Computed values

At the r2SCAN level, BiGaSbO6 [P-31c] shows a free-carrier plasma frequency of 2.65 eV, an rms Fermi velocity ⟨v_F²⟩^(1/2) of 3.76 ×10⁵ m/s, a λ × ρ0 of 27.9 ×10⁻¹⁶ Ω m², a minimum unscreened plasma frequency of 2.40 eV, a max. plasma freq. of 3.10 eV and a ρλ product along the best axis of 21.5 ×10⁻¹⁶ Ω m².
According to PET-MAD-S 1.6 (machine-learned potential), Y4S4TeSe [C2/m] has a V/N of 29 A^3/atom.
At the r2SCAN level, TiRhPt3 [C2/m] shows a C_abs/V of a small sphere in water (400–700 nm) of 8.0 μm²/μm³ and a C_abs/V of a small sphere in water (700–1350 nm) of 3.1 μm²/μm³.
According to DD-RSH-CAM, ruthenium in an interstitial position in 2H-AlN has an E_ZPL (hole capture, initial charge +1) of 4.00 eV and an average vibrational quantum for hole capture by a center of charge +1 of 80 meV.